Calculated properties

* V2HfC2 (R-3m, rhombohedral): r2SCAN+rVV10+SOC ΔH_f -0.7 eV atom⁻¹
* ThGa2Cl6 (P2_1/c, monoclinic): r2SCAN+rVV10 ΔH_f -1.7 eV atom⁻¹
* ordered ScMg0.25Zn0.75 (P4/mmm, tetragonal): DFT-r2SCAN DOS at the Fermi level 0.80 per eV per atom
* AlGaMg (Imma, orthorhombic): DFT-PBEsol ΔH_f -0.1 eV atom⁻¹
* AgPd3Hf2 (P4mm, tetragonal), ε = +1% along [001], all other strain components zero: DFT-HSE06 lowest ω_opt(Γ) (< 0 if imaginary) 75.71 cm-1
* K3CrO4 (Fmm2): DFT-HSE06 theoretical minimum direct band gap 2.67 eV
* UTeBr3 (P2/c, monoclinic): r2SCAN+rVV10 U spin moment magnitude (with SOC) 1.89 Bohr magnetons, total spin moment (SOC included) 1.91 μB per formula unit
* Cm2Zr2O7 (Fd-3m, cubic): r2SCAN shifted to the HSE06 gap direct absorption onset at α = 10 μm⁻¹ 5.77 eV, direct optical absorption coefficient α at λ = 589 nm 0.00 per μm, ideal PCE at 0.5 μm absorber thickness (direct transitions only) 0.0 %